r²SCANh gives Be4In5Al3S16 (No. 2) a V/N of 18.9 Å^3/atom.
r²SCAN+rVV10 predicts that BaIn2As2 (No. 194) has a V/N of 29.9 Å^3/atom.